{"compound": "stibnite Sb2S3", "space_group": "Pnma", "method": "hybrid DFT (HSE06)", "theoretical least direct gap [eV]": 1.96, "experimental value": "smallest direct gap = 1.72 eV (single crystal, direct, optical absorption)"}
{"compound": "orthorhombic BiAlGeO5", "space_group": "Pbam", "method": "hybrid DFT (HSE06)", "theoretical least direct gap [eV]": 3.30, "theoretical band gap with spin-orbit coupling [eV]": 3.00, "theoretical least direct gap with spin-orbit coupling [eV]": 3.00}
{"compound": "triclinic SrSi7P10", "space_group": "P1", "method": "hybrid DFT (HSE06)", "theoretical least direct gap [eV]": 1.48, "theoretical band gap with spin-orbit coupling [eV]": 1.36}
{"compound": "trigonal CsSc3(SeO3)2F6", "space_group": "P-3m1", "method": "DFT (r2SCAN)", "theoretical least direct gap [eV]": 4.92}
{"compound": "TlBiMn2O6", "space_group": "R3", "method": "hybrid DFT (HSE06)", "theoretical least direct gap [eV]": 1.03, "theoretical band gap with spin-orbit coupling [eV]": 0.78}
{"compound": "calcite CaCO3", "space_group": "R-3c", "method": "GW (G0W0@r2SCAN)", "theoretical least direct gap [eV]": 9.08, "quasiparticle weight at valence top": 0.80, "quasiparticle weight at conduction bottom": 0.87}
{"compound": "orthorhombic KMgGaF6", "space_group": "Imma", "method": "hybrid DFT (HSE06)", "theoretical least direct gap [eV]": 8.05, "theoretical band gap with spin-orbit coupling [eV]": 7.91}
{"compound": "ZrSnSi2Se6", "space_group": "R3", "method": "hybrid DFT (HSE06)", "theoretical least direct gap [eV]": 1.88}
{"compound": "Ca3Se2S", "space_group": "P-3m1", "method": "hybrid DFT (HSE06)", "theoretical least direct gap [eV]": 3.95, "theoretical band gap with spin-orbit coupling [eV]": 2.87, "theoretical least direct gap with spin-orbit coupling [eV]": 3.89}
{"compound": "tetragonal Zn2GaTaN4", "space_group": "I-42m", "method": "DFT (r2SCAN)", "theoretical least direct gap [eV]": 2.70}
{"compound": "β-FeSi2", "method": "revTPSS", "theoretical least direct gap [eV]": 1.00, "experimental value": "smallest direct gap = 0.87 eV (β, 298 K, optical measurements)"}
{"compound": "B3 AlSb", "method": "r2SCAN0", "theoretical least direct gap [eV]": 3.29, "experimental value": "smallest direct gap = 2.22 eV (300 K)"}
{"compound": "rhombohedral CsCrF6", "space_group": "R-3m", "method": "hybrid DFT (HSE06)", "theoretical least direct gap [eV]": 2.87}
{"compound": "triclinic Rb4Na2PdGe2S8", "space_group": "P-1", "method": "hybrid DFT (HSE06)", "theoretical least direct gap [eV]": 2.96, "theoretical band gap with spin-orbit coupling [eV]": 2.85}
{"compound": "trigonal CaLaAgF6", "space_group": "P3", "method": "hybrid DFT (HSE06)", "theoretical least direct gap [eV]": 5.65}
{"compound": "triclinic Tl3WI2Br6", "space_group": "P-1", "method": "hybrid DFT (HSE06)", "theoretical least direct gap [eV]": 0.46}
{"compound": "monoclinic Ba7Ca2Mn3Cr2O20", "space_group": "C2/m", "method": "hybrid DFT (HSE06)", "theoretical least direct gap [eV]": 2.23}
{"compound": "wurtzite InN", "space_group": "P6_3mc", "method": "GW (G0W0@HSE06)", "theoretical least direct gap [eV]": 0.90, "quasiparticle weight at valence top": 0.73, "quasiparticle weight at conduction bottom": 0.78, "experimental value": "band gap = 0.7 eV (300 K, direct)"}
{"compound": "trigonal NaBa4Mn2O9", "space_group": "P321", "method": "hybrid DFT (HSE06)", "theoretical least direct gap [eV]": 0.21}
{"compound": "NaIn(PO4)F", "space_group": "C2/c", "method": "DFT (r2SCAN)", "theoretical least direct gap [eV]": 4.24}
{"compound": "rhombohedral Cs2PtU3O12", "space_group": "R-3m", "method": "DFT (r2SCAN)", "theoretical least direct gap [eV]": 1.51, "theoretical band gap with spin-orbit coupling [eV]": 1.25}
{"compound": "trigonal Gd2UO6", "space_group": "P-3m1", "method": "hybrid DFT (HSE06)", "theoretical least direct gap [eV]": 3.78, "density [g/cm³]": 9.15, "energy above competing phases [meV/atom]": -34}
{"compound": "monoclinic Na2CdGe2Se6", "space_group": "Cc", "method": "hybrid DFT (HSE06)", "theoretical least direct gap [eV]": 2.48}
{"compound": "monoclinic Cu11Mg4O15", "space_group": "Pm", "method": "hybrid DFT (HSE06)", "theoretical least direct gap [eV]": 3.35}
{"compound": "monoclinic KNa2InCl4", "space_group": "P2/m", "method": "r2SCAN+rVV10", "theoretical least direct gap [eV]": 3.29}
{"compound": "orthorhombic MnPa6Cl15", "space_group": "Fmm2", "method": "hybrid DFT (HSE06)", "theoretical least direct gap [eV]": 0.77}
{"compound": "tetragonal NaCr2AmO8", "space_group": "I-4m2", "method": "DFT (r2SCAN)", "theoretical least direct gap [eV]": 0.62, "theoretical band gap with spin-orbit coupling [eV]": 0.26}
{"compound": "monoclinic Na3Ni2CoO6", "space_group": "C2/m", "method": "hybrid DFT (HSE06)", "theoretical least direct gap [eV]": 1.29}
{"compound": "hexagonal Nd3FeGaSe7", "space_group": "P6_3", "method": "hybrid DFT (HSE06)", "remark": "4f levels left out", "theoretical least direct gap [eV]": 2.49}
{"compound": "MgMnSe2", "space_group": "Pna21", "method": "hybrid DFT (HSE06)", "theoretical least direct gap [eV]": 3.53}
{"compound": "trigonal KSrVF6", "space_group": "P-31c", "method": "hybrid DFT (HSE06)", "theoretical least direct gap [eV]": 3.76}
{"compound": "Rb3VSe4", "space_group": "I-43m", "method": "hybrid DFT (HSE06)", "theoretical least direct gap [eV]": 2.11, "theoretical band gap with spin-orbit coupling [eV]": 2.04}